First-principles data

PBEsol+DMFT at 600 K with a fixed double counting gives Zn2Co (I4/mmm) a magnetic-ion contribution to the states at the poorer edge of the DMFT gap (0 if there is no gap or a wide band sets it) of 0.00 % and an electronic heat capacity coefficient by DMFT of 9 mJ/(mol K²).
r2SCAN+DMFT at 600 K with a fixed double counting predicts that MnAlB (Cmcm) (double counting: fixed, bands: r2scan, kelvin: 600) has a magnetic-ion contribution to the states at the poorer edge of the DMFT gap (0 if there is no gap or a wide band sets it) of 0.00 % and an electronic heat capacity coefficient by DMFT of 15.6 mJ/(mol K²).
PBEsol+DMFT at 600 K with a fixed double counting gives AlB2-type titanium diboride (TiB2) a magnetic-ion contribution to the states at the poorer edge of the DMFT gap (0 if there is no gap or a wide band sets it) of 0.00 % and an electronic heat capacity coefficient by DMFT of 1.098 mJ/(mol K²). Experimentally, TiB2 (P6/mmm) has a Sommerfeld coefficient of 1.08 mJ/(mol K²).
PBEsol+DMFT at 600 K with a fixed double counting gives D019 PtCo3 a magnetic-ion contribution to the states at the poorer edge of the DMFT gap (0 if there is no gap or a wide band sets it) of 0.00 % and an electronic heat capacity coefficient by DMFT of 75.2 mJ/(mol K²).